Computed values

At the HSE06@PBE level, antifluorite sodium selenide in Fm-3m (at 2 GPa) shows a theoretical Eg (direct) of 3.180 eV.
At the r2SCAN level, Ca2Y3Ni3Si7 in Amm2 shows a volume per atom of 18.8 Å3/atom.
At the HSE06 level, CsLuS2 in P-3m1 shows a theoretical bandgap of 3.19 eV.
According to HSE06, on the structure from r2SCAN, of the electrons alone, at long wavelengths, Ba3Ti3O6(BO3)2 in P-62m has a HSE06 birefringence of 0.147 and a n_HSE06 of 2.053.
At the PBEsol level, In2S3 (indium sulfide) in R-3c shows a single-crystal elastic constant C13 of 53.74 GPa, a single-crystal elastic constant C33 of 111.3 GPa, a single-crystal elastic constant C44 of 19.94 GPa, a Poisson's ratio (Hill) of 0.359, a polycrystalline longitudinal elastic wave velocity vl of 4.791 km/s and a S-wave velocity of the polycrystalline material of 2.246 km/s.
In experiments on GaGeTe (rhombohedral, R-3m), the density is 5.3 g/cm³ (directly measured, below X-ray density). At the r2SCAN+rVV10 level, GaGeTe (gallium germanium telluride) in P-3m1 shows a density of 5.05 g/cm^3, a decomposition energy ΔEd (compound minus competing phases) of 14 meV per atom and an E_coh per atom of 3.45 eV/atom.
According to Boltzmann equation in PET-OMat, on a structure that the potential relaxed and DFT didn't, SrZr(BO3)2 in R-3 (temperature: 300) has a direction-averaged lattice thermal conductivity at 300 K from the phonon BTE with a machine-learning interatomic potential of 3.90 W/(m K), a MLIP-BTE lattice thermal conductivity κL in the best-conducting direction at 300 K of 4.06 W/(m K), a smallest eigenvalue of κ_lat (ML potential, phonon BTE, T = 300 K) of 3.57 W/(m K), a ratio of κL along the most conductive direction to that along the least conductive at 300 K (Boltzmann transport, ML interatomic potential) of 1.13, a κL,avg (300 K, isotopically pure, BTE, MLIP) of 3.94 W/(m K) and a MLIP-BTE average phonon linewidth normalized by frequency at 300 K of 2.4 %.
According to r2SCAN, antifluorite potassium oxide in Fm-3m has a theoretical minimum vertical gap between the valence and conduction bands of 2.76 eV.